First-principles data

At the r2SCAN+rVV10 level, Zr2Te in C2/m shows a nearest neighbours (Zr–Te) of 2.91 Å and a nearest neighbours (Zr–Zr) of 3.05 Å.